Simulation summary

Compound  Symmetry  System  Theory  Result
Ba3MgRh2O9  No. 194  600 K  r2SCAN  frequency at 50% cumulative lattice thermal conductivity for 100 nm grains 61 cm^-1; frequency at 90% cumulative lattice thermal conductivity for 100 nm grains 227 cm^-1
FrZnI3  No. 36  300 K  r2SCAN+rVV10  frequency at 50% cumulative lattice thermal conductivity for 100 nm grains 20 cm^-1; frequency at 90% cumulative lattice thermal conductivity for 100 nm grains 73 cm^-1
buckhornite (Pb2BiAuTe2S3)  -  300 K  r2SCAN+rVV10  frequency at 50% cumulative lattice thermal conductivity for 100 nm grains 48 cm^-1; frequency at 90% cumulative lattice thermal conductivity for 100 nm grains 150 cm^-1
RbAuO  No. 139  300 K  r2SCAN  frequency at 50% cumulative lattice thermal conductivity for 100 nm grains 32 cm^-1; frequency at 90% cumulative lattice thermal conductivity for 100 nm grains 75 cm^-1
CuScS2  No. 12  600 K  r2SCAN  frequency at 50% cumulative lattice thermal conductivity for 100 nm grains 54 cm^-1; frequency at 90% cumulative lattice thermal conductivity for 100 nm grains 162 cm^-1
CaBiSe2F  P4/nmm  at 300 K  r2SCAN+rVV10  frequency at 50% cumulative lattice thermal conductivity for 100 nm grains 63 cm^-1; frequency at 90% cumulative lattice thermal conductivity for 100 nm grains 153 cm^-1
MgHgTe2  No. 115  300 K  r2SCAN+rVV10  frequency at 50% cumulative lattice thermal conductivity for 100 nm grains 40 cm^-1; frequency at 90% cumulative lattice thermal conductivity for 100 nm grains 79 cm^-1
NiPO4  No. 62  300 K  r2SCAN+U  frequency at 50% cumulative lattice thermal conductivity for 100 nm grains 95 cm^-1; frequency at 90% cumulative lattice thermal conductivity for 100 nm grains 221 cm^-1
CoAuS2  No. 194  300 K  r2SCAN  frequency at 50% cumulative lattice thermal conductivity for 100 nm grains 146 cm^-1; frequency at 90% cumulative lattice thermal conductivity for 100 nm grains 252 cm^-1
Zn5In2S8  I-4m2  at 300 K  r2SCAN  frequency at 50% cumulative lattice thermal conductivity for 100 nm grains 52 cm^-1; frequency at 90% cumulative lattice thermal conductivity for 100 nm grains 91 cm^-1
Mg2Cd2Te3Se  C2  at 300 K  r2SCAN+rVV10  frequency at 50% cumulative lattice thermal conductivity for 100 nm grains 33 cm^-1; frequency at 90% cumulative lattice thermal conductivity for 100 nm grains 85 cm^-1
Ca2TaMoO6  No. 14  600 K  r2SCAN+U  frequency at 50% cumulative lattice thermal conductivity for 100 nm grains 80 cm^-1; frequency at 90% cumulative lattice thermal conductivity for 100 nm grains 312 cm^-1
2H-CuInO2  P63/mmc  at 600 K  r2SCAN  frequency at 50% cumulative lattice thermal conductivity for 100 nm grains 77 cm^-1; frequency at 90% cumulative lattice thermal conductivity for 100 nm grains 190 cm^-1
Ba3Al10TiO20  No. 12  600 K  r2SCAN  frequency at 50% cumulative lattice thermal conductivity for 100 nm grains 81 cm^-1; frequency at 90% cumulative lattice thermal conductivity for 100 nm grains 460 cm^-1
RbLa2NbO6  C2/m  at 300 K  r2SCAN  frequency at 50% cumulative lattice thermal conductivity for 100 nm grains 58 cm^-1; frequency at 90% cumulative lattice thermal conductivity for 100 nm grains 253 cm^-1
Ta3Sb(PO4)6  No. 146  300 K  r2SCAN  frequency at 50% cumulative lattice thermal conductivity for 100 nm grains 41 cm^-1